DFT results

We ran r2SCAN with HSE06's opening on amorphous SiO2/predominantly crystalline HfO2 with an oxide layer of 75% calcium and 25% vanadium (remark: a learned potential made the glass) and found that its theoretical VBM-to-CBM gap of the slab is 3.513 eV.

We ran r2SCAN with HSE06's opening on amorphous SiO2/largely crystalline HfO2 with an oxide layer of 75% V and 25% Sr (remark: a learned potential made the glass) and found that its theoretical VBM-to-CBM gap of the slab is 3.065 eV.

We ran r2SCAN with HSE06's opening on amorphous SiO2/predominantly crystalline HfO2 with an oxide layer of 50% germanium and 50% indium (remark: a learned potential made the glass) and found that its theoretical VBM-to-CBM gap of the slab is 4.204 eV.